Simulation summary

- trigonal Sn₃Se₂S (#164): r²SCAN+rVV10 E_hull 61 meV per atom, cohesive energy per atom 3.58 eV atom⁻¹, DOS(EF) 0.011 per eV per atom, bare Sommerfeld coefficient 0.18 mJ/(mol K²), theoretical density 5.84 g/cc, DFT+SOC formation energy -0.421 eV atom⁻¹
- orthorhombic Pd₃Cu₂As (#65): r²SCAN E_hull 76 meV per atom, cohesive energy per atom 4.00 eV atom⁻¹, DOS(EF) 0.44 per eV per atom, bare Sommerfeld coefficient 6.24 mJ/(mol K²), theoretical density 10.29 g/cc
- orthorhombic FeNi₂Zn (#47): r²SCAN E_hull 34 meV per atom, cohesive energy per atom 4.01 eV atom⁻¹, DOS(EF) 0.52 per eV per atom, bare Sommerfeld coefficient 4.88 mJ/(mol K²), theoretical density 8.64 g/cc
- hexagonal ZrPdZn (#194): r²SCAN E_hull 0.0 meV per atom, cohesive energy per atom 4.35 eV atom⁻¹, DOS(EF) 0.64 per eV per atom, bare Sommerfeld coefficient 4.53 mJ/(mol K²), theoretical density 8.76 g/cc
- tetragonal Y₂FeGa (#123): r²SCAN E_hull 190 meV per atom, cohesive energy per atom 4.16 eV atom⁻¹, DOS(EF) 0.80 per eV per atom, bare Sommerfeld coefficient 7.56 mJ/(mol K²), theoretical density 5.70 g/cc
- orthorhombic ScZnGa₂ (#63): r²SCAN E_hull 69 meV per atom, cohesive energy per atom 3.23 eV atom⁻¹, DOS(EF) 0.41 per eV per atom, bare Sommerfeld coefficient 3.88 mJ/(mol K²), theoretical density 6.08 g/cc
- orthorhombic Fe₃Ni₄ (#71): r²SCAN E_hull 21 meV per atom, cohesive energy per atom 4.75 eV atom⁻¹, DOS(EF) 0.73 per eV per atom, bare Sommerfeld coefficient 11.97 mJ/(mol K²), theoretical density 8.60 g/cc
- PtGa5 (I4/mcm): r²SCAN E_hull 25 meV per atom, cohesive energy per atom 3.61 eV atom⁻¹, DOS(EF) 0.13 per eV per atom, bare Sommerfeld coefficient 1.86 mJ/(mol K²), theoretical density 8.78 g/cc, DFT+SOC formation energy -0.291 eV atom⁻¹
- monoclinic TlBaCu₂Cl₆ (#15): r²SCAN+U+rVV10 E_hull 93 meV per atom, DOS(EF) 0.11 per eV per atom, bare Sommerfeld coefficient 2.6 mJ/(mol K²), theoretical density 4.05 g/cc, DFT+SOC formation energy -1.385 eV atom⁻¹
- monoclinic Ni₂PdSe₆ (#12): r²SCAN+rVV10 E_hull 11 meV per atom, cohesive energy per atom 3.71 eV atom⁻¹, DOS(EF) 0.42 per eV per atom, bare Sommerfeld coefficient 8.91 mJ/(mol K²), theoretical density 6.89 g/cc
- Sc4Cr2Al3C3 (C2/c): r²SCAN E_hull 126 meV per atom, cohesive energy per atom 5.14 eV atom⁻¹, DOS(EF) 0.35 per eV per atom, bare Sommerfeld coefficient 10.0 mJ/(mol K²), theoretical density 3.76 g/cc
- La2Pt4Ge3Si (P-4m2): r²SCAN E_hull 15 meV per atom, cohesive energy per atom 5.76 eV atom⁻¹, DOS(EF) 0.52 per eV per atom, bare Sommerfeld coefficient 12.2 mJ/(mol K²), theoretical density 11.29 g/cc, DFT+SOC formation energy -1.051 eV atom⁻¹
- tetragonal Sc₃Cu₂Cd (#123): r²SCAN E_hull 2 meV per atom, cohesive energy per atom 3.78 eV atom⁻¹, DOS(EF) 0.64 per eV per atom, bare Sommerfeld coefficient 9.06 mJ/(mol K²), theoretical density 5.58 g/cc
- tetragonal Sc₃MgGa₁₂ (#123): r²SCAN E_hull 34 meV per atom, cohesive energy per atom 3.37 eV atom⁻¹, DOS(EF) 0.43 per eV per atom, bare Sommerfeld coefficient 16.0 mJ/(mol K²), theoretical density 6.05 g/cc
- WB2 (Pmmn): r²SCAN E_hull 13 meV per atom, cohesive energy per atom 7.14 eV atom⁻¹, DOS(EF) 0.14 per eV per atom, bare Sommerfeld coefficient 0.99 mJ/(mol K²), theoretical density 11.94 g/cc, DFT+SOC formation energy -0.344 eV atom⁻¹; vs experiment: WB2 (phase not stated): density = 13 g/cm³
- monoclinic Tl₂Np₂PuS₆ (#12): r²SCAN+rVV10 E_hull 59 meV per atom, cohesive energy per atom 4.91 eV atom⁻¹, DOS(EF) 0.24 per eV per atom, bare Sommerfeld coefficient 6.3 mJ/(mol K²), theoretical density 6.93 g/cc, DFT+SOC formation energy -1.512 eV atom⁻¹
- orthorhombic CaRhAs₂ (#63): r²SCAN E_hull 92 meV per atom, cohesive energy per atom 4.16 eV atom⁻¹, DOS(EF) 0.35 per eV per atom, bare Sommerfeld coefficient 3.28 mJ/(mol K²), theoretical density 6.07 g/cc
- orthorhombic Y₂AlTe (#63): r²SCAN+rVV10 E_hull 0.0 meV per atom, cohesive energy per atom 4.81 eV atom⁻¹, DOS(EF) 0.60 per eV per atom, bare Sommerfeld coefficient 5.68 mJ/(mol K²), theoretical density 5.11 g/cc, DFT+SOC formation energy -1.069 eV atom⁻¹
- SrMgPd2Al (I-4m2): r²SCAN E_hull 45 meV per atom, cohesive energy per atom 3.72 eV atom⁻¹, DOS(EF) 0.41 per eV per atom, bare Sommerfeld coefficient 4.80 mJ/(mol K²), theoretical density 5.57 g/cc
- monoclinic Y₄ZnSeS₂ (#10): r²SCAN E_hull 34 meV per atom, cohesive energy per atom 5.02 eV atom⁻¹, DOS(EF) 0.36 per eV per atom, bare Sommerfeld coefficient 6.80 mJ/(mol K²), theoretical density 5.13 g/cc
- cubic Ba₂InTeO₆ (#225): r²SCAN E_hull 61 meV per atom, cohesive energy per atom 4.76 eV atom⁻¹, DOS(EF) 0.10 per eV per atom, bare Sommerfeld coefficient 2.4 mJ/(mol K²), theoretical density 6.85 g/cc, DFT+SOC formation energy -2.169 eV atom⁻¹
- Zr6Ir7Al16 (Fm-3m): r²SCAN E_hull 0.0 meV per atom, cohesive energy per atom 5.82 eV atom⁻¹, DOS(EF) 0.32 per eV per atom, bare Sommerfeld coefficient 22.0 mJ/(mol K²), theoretical density 8.32 g/cc, DFT+SOC formation energy -0.941 eV atom⁻¹
- tetragonal SrFeSi (#129): r²SCAN+rVV10 E_hull 130 meV per atom, cohesive energy per atom 4.15 eV atom⁻¹, DOS(EF) 0.38 per eV per atom, bare Sommerfeld coefficient 2.67 mJ/(mol K²), theoretical density 3.95 g/cc
- CaNbN2 (R-3m): r²SCAN E_hull 19 meV per atom, cohesive energy per atom 5.90 eV atom⁻¹, DOS(EF) 0.41 per eV per atom, bare Sommerfeld coefficient 3.84 mJ/(mol K²), theoretical density 5.53 g/cc